Task: estimate the PBEsol+DMFT result for MnCu$_3$Te$_4$ in No. 111 (using the MnFe$_3$Te$_4$ cell parameters).
Answer: largest lasting moment of a d shell in the paramagnet 3.247 μB and largest instantaneous moment of a d shell 3.506 μB

Task: estimate the r2SCAN meta-GGA result for BaAg$_3$Si in No. 107.
Answer: states at the Fermi level 0.34 per eV per atom

Q: What does GGA-PBEsol give for Pt$_4$Pd$_3$(010) surface in No. 71 (slab thickness = 9.8 Å)?
A: The surface energy is 2.09 J/m2.

Task: estimate the HSE06 with spin–orbit coupling result for p-type carriers in BiS$_2$ in No. 4.
Answer: Seebeck coefficient at 900 K (doping 1e+18 per cm³) 509 μV/K, Seebeck coefficient at 900 K (doping 1e+19 per cm³) 528 μV/K, Seebeck coefficient at 900 K (doping 1e+20 per cm³) 334 μV/K and Seebeck coefficient at 900 K (doping 1e+21 per cm³) 144 μV/K